Simulation summary

compound	space group	system	functional	remark	result
CaRuNiGa2	I-4m2	-	GGA-PBEsol	-	lowest optical-branch frequency at the BZ center (negative for an imaginary mode) 99.31 cm^-1; e-ph resistivity at 300 K (I ∥ ab) 37.16 μΩ·cm; 300 K lattice-scattering resistivity along c 178.2 μΩ·cm; EPC constant λ 0.299; electronic MFP λe (T = 300 K) 5.888 nm
Zr₃Rh₂PdAl₃	P6̄2m	-	r²SCAN	-	modulus of rigidity 58.5 GPa; modulus of elasticity 156 GPa; Poisson ratio 0.33; ρ 7.11 g/cc; inverse volume compressibility 155 GPa; elastic anisotropy (universal index) 1.3
CoNi3Si4	Pm	(011) surface	r²SCAN	on the first side of (011), O next to Si, H to Co	r2SCAN E_act for H₂O_ads dissociation 0.37 eV; r2SCAN transition-state energy for H₂O dissociation -0.25 eV
Na6MgS4	P63mc	P on S's site, site 2b at 1/3 2/3 0.06	HSE	further charges may be stable	charge-state transition level (+/3+) referenced to the VBM 0.78 eV; charge-state transition level (+/3+) under the CBM 2.78 eV; charge-state transition level (0/+) referenced to the VBM 1.14 eV; charge-state transition level (0/+) under the CBM 2.42 eV; charge-state transition level (-/0) referenced to the VBM 1.85 eV; charge-state transition level (-/0) under the CBM 1.71 eV